With r²SCAN, we obtain for Ti4CSe5 (#12) an electronic density of states at the Fermi level N(EF) of 0.47 per eV per atom. With r2SCAN + SOC, we obtain for platinum sesquisulfide (Pt2S3) (#166) (remark: The undoped crystal's own electrons and holes change the coefficient by 10 μV/K or more up to 10²¹ per cm³ at 300 K, up to 10²¹ at 600 K and up to 10²¹ at 900 K, and the second set's often at heavier doping and lower temperature too. Those values hang on the overlap, and on giving electrons and holes the same relaxation time. r2SCAN can close a real gap. HSE06 gives these bands no gap) an intrinsic σ/τ along the a axis at 300 K of 220 ×10¹⁸ per Ω m s, an intrinsic σ/τ along the a axis at 600 K of 220 ×10¹⁸ per Ω m s and an intrinsic σ/τ along the a axis at 900 K of 220 ×10¹⁸ per Ω m s.